First-principles data

With PET-OMAD-S (machine-learned potential), we obtain for Pd3Sb2Se2 (C2/m) a unit cell volume (Z = 4) of 563.8 Å³. Calculations on PtZnCaGe2 (I-4m2) with r2SCAN+SOC yield a unit cell volume of 185.3 Å³ and a number of formula units Z of 2. With GGA-PBE, we obtain for CuYbSiH (P4/nmm) a unit cell volume (Z = 2) of 111.4 Å³. With r²SCAN, we obtain for TaBiO4 (Cmc21) a cell volume V of 333.4 Å³ and a number of formula units Z of 4.